Simulation summary

crystal & space group & theory & average interband ε₂ between 800 and 2500 nm \\
\hline
MoTi$_{3}$C$_{4}$ & R$\bar{3}$m, No. 166 & DFT-r2SCAN & 36 \\
FeAu & P4/mmm & DFT-r2SCAN & 22 \\
TiV5C3 & C2/m & DFT-r2SCAN & 35 \\
ScAsS & P4/nmm & DFT-r2SCAN & 4.1 \\
Ti$_{2}$N & R$\bar{3}$m, No. 166 & DFT-r2SCAN & 35 \\
Au$_{8}$CuGe$_{2}$ & C2/m, No. 12 & DFT-r2SCAN & 55 \\
Co$_{3}$Zr$_{2}$Si$_{4}$ & Cmce, No. 64 & DFT-r2SCAN & 33 \\
Ta$_{2}$ZrSi & Cmcm, No. 63 & DFT-r2SCAN & 38 \\